Calculated properties

With DFT (PBEsol), we obtain for CaZnCdTeO6 (space group R3) a median optical transition energy E_med of 8.277 eV. With DFT (PBEsol), we obtain for CaSiF6 (space group R-3) (+2% uniaxial strain along [0001]) a median optical transition energy E_med of 16.41 eV and a σ (uniaxial, tension positive) of 0.706 GPa. Calculations on orthorhombic AlCuHg2Te4 (space group Pmn2_1, No. 31) (under uniaxial strain of -1% in the [100] direction) with DFT (PBEsol) yield a median optical transition energy E_med of 3.166 eV, a strain-induced change in total energy of 0.506 meV per atom and a σ (uniaxial, tension positive) of -0.512 GPa.